Crystal  Space group  Functional  Result
GaMg3La4  R-3m  MACE-MPA-0 (machine-learned potential)  cell volume (hexagonal axes) 716.2 Å³; number of formula units Z 3
GaTm5Te4  C2/m  r²SCAN  cell volume (20 atoms) 550.2 Å³; volume per atom 27.51 Å³
Sn2CaK2S4  C2/m  PET-OMAD-S (machine-learned potential)  cell volume 541.2 Å³; number of formula units Z 2
Ti5Hg3B4CN  P3m1  r²SCAN  cell volume 175.1 Å³; number of atoms in the cell 14